Simulation summary

Q: What does MACE-MPA-0 (machine-learned potential) give for WAlO4 (Cmmm, no. 65) (remark: doubtful: it relaxed to a cell whose proportions differ from the given one's by over 8%)?
A: The volume of the conventional unit cell is 127.7 Å³ and the number of formula units Z is 2.

Q: What does PBE+D3(BJ) give for Se (selenium) (P3121, no. 152)?
A: The volume of the conventional unit cell is 72.98 Å³ and the number of atoms in the cell is 3.

Task: estimate the PET-OMat-S (machine-learned potential) result for zinc-blende InSb (F-43m).
Answer: volume of the conventional unit cell (Z = 4) 292.0 Å³ and volume per atom 36.49 Å³

Q: What does HSEsol give for Ag8Cd15Ga8SnS32 (P1, no. 1)?
A: The volume of the conventional unit cell is 1468 Å³, the number of atoms in the cell is 64 and the volume per atom is 22.93 Å³.

Q: What does LAK give for CsBa2PI2 (P-6m2, no. 187)?
A: The volume of the conventional unit cell is 273.0 Å³ and the number of formula units Z is 1.

Task: estimate the r2SCAN+SOC result for NaNCS (R3m, no. 160).
Answer: volume of the conventional unit cell (hexagonal axes, 12 atoms) 232.4 Å³

Task: estimate the PET-MAD-S 1.6 (machine-learned potential) result for Sc3Sn (Pm-3m, no. 221).
Answer: volume of the conventional unit cell 91.27 Å³, number of formula units Z 1 and volume per atom 22.82 Å³

Task: estimate the r2SCAN+rVV10 result for Ti2VMoSe8 (Cm, no. 8).
Answer: volume of the conventional unit cell (Z = 2) 510.2 Å³

Task: estimate the r2SCAN+rVV10 result for Ca4GaN (Cmcm).
Answer: volume of the conventional unit cell 611.3 Å³ and number of atoms in the cell 24

Task: estimate the SevenNet-0 (machine-learned potential) result for NbFe3 (Pm-3m, no. 221).
Answer: volume of the conventional unit cell 51.73 Å³, number of atoms in the cell 4 and volume per atom 12.93 Å³

Task: estimate the PET-OMat-S (machine-learned potential) result for AgCu8 (R-3, no. 148).
Answer: volume of the conventional unit cell (hexagonal axes) 337.5 Å³, number of atoms in the cell 27 and volume per atom 12.50 Å³

Task: estimate the DFT (LDA) result for chalcopyrite magnesium silicon arsenide.
Answer: volume of the conventional unit cell 366.7 Å³ and number of formula units Z 4

Q: What does vdW-DF3-opt2 give for CaY4 (I4/m, no. 87)?
A: The volume of the conventional unit cell is 323.2 Å³ and the number of atoms in the cell is 10.

Q: What does r2SCAN+rVV10 give for Cs2KYCl6 (P21/c)?
A: The volume of the conventional unit cell (20 atoms) is 673.4 Å³.

Task: estimate the r2SCAN-L result for B3 beryllium telluride.
Answer: volume of the conventional unit cell (Z = 4) 180.9 Å³

Task: estimate the DFT (LDA) result for CaY2O4 (Cmcm, no. 63).
Answer: volume of the conventional unit cell (28 atoms) 377.1 Å³